Calculated properties

With PBEsol, we obtain for Li3BiO4 [Fmmm] (remark: doubtful: it relaxed to a cell whose proportions differ from the given one's by over 8%) an optical transition energy (median) of 5.079 eV.
Calculations on S<sub>5</sub>SeTiZr<sub>2</sub> [Cm] with MVS yield an optical transition energy (median) of 3.515 eV.
Calculations on Sc4P2SbAsO16 [Immm] (+2.4% uniaxial strain along [010]) with r2SCAN yield an optical transition energy (median) of 9.165 eV, a strain energy per atom of 5.583 meV/atom and an axial stress under uniaxial loading (tensile positive) of 7.373 GPa.
With PBEsol, we obtain for CdTiO3 [Pnma] an optical transition energy (median) of 4.688 eV.
Calculations on orthorhombic cesium lead tribromide with rSCAN yield an optical transition energy (median) of 6.351 eV.
With PBEsol, we obtain for LiNbO3-type zinc metagermanate an optical transition energy (median) of 8.953 eV.
Calculations on Ba<sub>2</sub>CI<sub>2</sub>NP [Cm] with evGW0@r2SCAN yield an optical transition energy (median) of 8.422 eV.
Calculations on ordered BeSiSb<sub>0.5</sub>As<sub>1.5</sub> [C2] with evGW@r2SCAN yield an optical transition energy (median) of 4.954 eV.
Calculations on F<sub>4</sub>O<sub>2</sub>Rb<sub>2</sub>Te [I4/m] (under uniaxial strain of -0.75% in the [100] direction) with PBEsol yield an optical transition energy (median) of 11.00 eV, a strain energy per atom of 0.103 meV/atom and an axial stress under uniaxial loading (tensile positive) of -0.117 GPa.